Sc5Si3 contact on Si (111) / r2SCAN with HSE06 band edges (remark: this method failed its lab check) / electron barrier 0.17 eV / hole barrier 0.95 eV
Au3Cu contact on GaSb (001) / r2SCAN with HSE06 band edges (remark: this method failed its lab check) / electron barrier 0.39 eV / hole barrier 0.15 eV
A-type Nd2O3 (0001) contacted by hexagonal Sr (0001) / r2SCAN+rVV10 with HSE06 band edges (remark: this method failed a lab check: a barrier's change between two metals on one substrate; 4f levels left out) / electron barrier 0.92 eV / hole barrier 4.36 eV
Ag (111) bonded to olivine-type BeAl2O4 (100) / r2SCAN+rVV10 with HSE06 band edges / electron barrier 5.40 eV